We ran DFT (r2SCAN) on SrN$_2$ (I4/mmm, No. 139) and found that its specific heat capacity at 300 K is 0.541 J g⁻¹ K⁻¹ and its electronic heat capacity is 0.3 J/(mol K).